Computed values

| Formula | Symmetry | Method | Result |
|---|---|---|---|
| Zr3S2Se4 | P3m1 | r2SCAN+D3(BJ) | volume of the unit cell 221.1 Å³; number of atoms in the cell 9 |
| dhcp Pd | - | MACE-MPA-0 (machine-learned potential) | volume of the unit cell (4 atoms) 62.27 Å³; volume per atom 15.57 Å³ |
| 6H-RbNiF3 | - | PBE+U | volume of the unit cell 440.4 Å³; number of formula units Z 6 |
| Gd3(BO3)S3 | P-1 | DFT-r2SCAN | volume of the unit cell 338.8 Å³; number of atoms in the cell 20 |
| TiMoS2Se2 | P3m1 | PBE+D3(BJ) | volume of the unit cell (Z = 1) 114.1 Å³; volume per atom 19.01 Å³ |
| GeSi7 | Cmm2 | PET-OMAD-S (machine-learned potential) | volume of the unit cell (16 atoms) 343.1 Å³ |
| Sn4SiGe3 | Cm | PBEsol+D3(BJ) | volume of the unit cell 445.4 Å³; number of atoms in the cell 16 |
| LiAlO2 | I-42d | DFT-PBEsol | volume of the unit cell (Z = 4) 162.2 Å³; volume per atom 10.14 Å³ |
| Heusler Co2MnSi | - | DFT-r2SCAN | volume of the unit cell 174.1 Å³; number of atoms in the cell 16 |
| CoS2 | Pa-3 | r2SCANh | volume of the unit cell (Z = 4) 171.2 Å³; volume per atom 14.27 Å³ |
| RbI | P6_3/mmc | DFT-HSE06 | volume of the unit cell 206.7 Å³; number of formula units Z 2; volume per atom 51.66 Å³ |
| B2 MgY | Pm-3m | DFT-PBE | volume of the unit cell (Z = 1) 56.22 Å³ |
| Ta2NbO6 | P42/mnm | MACE-MPA-0 (machine-learned potential) | volume of the unit cell (18 atoms) 218.5 Å³ |
| MnCoAs | F-43m | DFT-r2SCAN | volume of the unit cell (12 atoms) 170.0 Å³; volume per atom 14.17 Å³ |
| NaBaAgTiS4 | I-4 | DFT-PBEsol | volume of the unit cell (16 atoms) 382.0 Å³ |
| Tl4Nb2S11 | P-1 | r2SCAN+rVV10 | volume of the unit cell 863.3 Å³; number of atoms in the cell 34 |
| C6H4Cl2N2O | C2/c | r2SCAN+rVV10 | volume of the unit cell (120 atoms) 1373 Å³ |
| FeCuAsI | P2_1/c | r2SCAN+rVV10 | volume of the unit cell (80 atoms) 1630 Å³ |
| MgYV2O6 | P2_1 | PBE+U | volume of the unit cell (Z = 2) 218.6 Å³ |
| TiFeNiAl | F-43m | DFT-r2SCAN | volume of the unit cell 199.0 Å³; number of formula units Z 4 |
| Ca4GeBr4 | P-43m | SCAN | volume of the unit cell 318.0 Å³; number of formula units Z 1; volume per atom 35.33 Å³ |
| RbScSbH | P3m1 | DFT-PBEsol | volume of the unit cell 120.7 Å³; number of formula units Z 1; volume per atom 30.19 Å³ |
| Au4Ag4Sn | I4/mmm | DFT-r2SCAN | volume of the unit cell 324.1 Å³; number of atoms in the cell 18; volume per atom 18.01 Å³ |
| Sr2ZrRuO6 | I4/m | DFT-PBEsol | volume of the unit cell 255.8 Å³; number of atoms in the cell 20 |